{"compound": "lithium metatitanate (Li2TiO3)", "space_group": "C2/m", "method": "HSE06", "net magnetic moment [μB/atom]": 0.00}
{"compound": "RhInSn", "space_group": "F-43m", "method": "r2SCAN", "density [g/cm³]": 8.86, "cohesive energy [eV/atom]": 4.11, "states at Fermi level [per eV per atom]": 0.47}
{"compound": "CaB6", "space_group": "Pm-3m", "measured": "formation enthalpy -28.6 kcal/mol (298 K)", "method": "r2SCAN", "formation energy [eV/atom]": -0.48}
{"compound": "ScRbTe2", "space_group": "R-3m", "method": "HSE06", "calculated least direct gap [eV]": 2.27, "calculated band gap with spin-orbit coupling [eV]": 1.27}
{"compound": "antiperovskite SnCa3O", "space_group": "Pm-3m", "system": "temperature: 300", "method": "PET-MAD, anharmonic (SCPH), on a structure that the potential relaxed and DFT didn't", "lowest static frequency in the superlattice at 300 K by SCPH in a learned potential [cm⁻¹]": 57, "static frequency of the softest mode that doubles the cell at 300 K by SCPH in a learned potential [cm⁻¹]": 68, "static frequency of the lowest optical mode at Γ, if it's polar, at 300 K by SCPH in a learned potential [cm⁻¹]": 123, "anharmonicity σ, with zero-point motion, at 300 K by SCPH in a learned potential": 0.20, "vibrational free energy at 300 K by SCPH in a learned potential [meV per atom]": -11.8, "temperature from which it is stable by SCPH in a learned potential [K]": 0.0}
{"compound": "MnTiP", "space_group": "P-62m", "method": "r2SCAN", "formation energy [eV/atom]": -1.03}
{"compound": "Ca2LiN3", "space_group": "P63/mmc", "method": "PBE", "net magnetic moment [μB/atom]": 0.00}
{"compound": "SLAO (SrLaAlO4)", "space_group": "I4mm", "method": "r2SCAN", "formation energy [eV/atom]": -3.46}
{"compound": "NiO", "space_group": "Fm-3m", "system": "(110) surface, 8.6 Å film", "method": "LDA (VWN)", "remark": "doubtful: it includes the strain energy of another functional's geometry", "surface energy [J/m2]": 1.23}
{"compound": "CaSb2Te4", "space_group": "R-3m", "method": "r2SCAN+rVV10", "static dielectric constant": 52.4}
{"compound": "SrCaRu4As4", "space_group": "P4/mmm", "method": "r2SCAN", "density [g/cm³]": 7.27, "energy above competing phases [meV/atom]": 2, "cohesive energy [eV/atom]": 4.81, "states at Fermi level [per eV per atom]": 0.31}
{"compound": "fcc hafnium", "method": "PBEsol", "density of states within about 0.2 eV of the Fermi level [states/eV per atom]": 1.426, "mean Fermi velocity [10⁵ m/s]": 4.779, "Drude plasma energy (mean over directions) [eV]": 6.603, "resistivity times mean free path, ρλ (mean over directions) [10⁻¹⁶ Ω m²]": 5.892}